Crystal & Space group & Theory & Pressure coefficient dω/dp of the highest optical phonon [cm-1/GPa] & Grüneisen constant of the highest-frequency vibration & Minimum mode Grüneisen parameter for frequencies at or above 50 cm-1 & Elastic bulk modulus [GPa] & measured \\
\hline
Cu$_{2}$Te$_{2}$O$_{5}$Cl$_{2}$ & #81 & r2SCAN meta-GGA & -0.1 & 0.00 & -0.28 & 25 & - \\
Heusler Ni$_{2}$MnGe & - & r2SCAN meta-GGA & 2.8 & 1.92 & 1.92 & 173 & - \\
CuLi$_{6}$B$_{4}$O$_{10}$ & P-1 & r2SCAN meta-GGA & 7.3 & 0.26 & -0.5 & 54 & - \\
Mg$_{4}$TeSe$_{2}$S & #115 & r2SCAN+rVV10 & 6.0 & 0.85 & -1.9 & 49 & - \\
InVO4 & Cmcm & r2SCAN meta-GGA & 1.6 & 0.14 & -1.1 & 81 & bulk modulus 69 GPa (CrVO4-type) \\
GaAl$_{2}$Sb$_{3}$ & #9 & r2SCAN+rVV10 & 6.8 & 1.20 & -1.2 & 57 & - \\
Sr$_{2}$Cu(PO$_{4}$)$_{2}$ & #12 & r2SCAN meta-GGA & 6.2 & 0.39 & -0.2 & 72 & - \\
Y$_{2}$Mo$_{2}$O$_{7}$ & #88 & r2SCAN+U & 4.3 & 1.12 & 0.51 & 195 & - \\